Computed values

* ordered Sc0.5Ga0.5N (P3m1): PET-OMat-S (machine-learned potential) unit cell volume (4 atoms) 52.92 Å³
* face-centered cubic scandium: SCAN cell volume V 99.22 Å³, number of atoms in the cell 4, volume per atom 24.80 Å³